{"compound": "Nb-W compound Nb₃W₅", "space_group": "Im-3m", "system": "-2.4% biaxial strain parallel to (001)", "method": "MS-PBEl", "mean density of states in a window of roughly ±0.2 eV centred on E_F [states/eV per atom]": 0.453}